Calculated properties

[DFT (PBEsol)] CuAg3V4O12 in Immm, +3% biaxial strain in the (001) plane: distance from Cu to its farthest first-shell neighbor = 2.039 Å, perpendicular strain ε⊥ along the (001) normal = -2.403 %
[r2SCAN meta-GGA] Pt2NiCu9 in Cmmm: distance from Cu to its farthest first-shell neighbor = 2.658 Å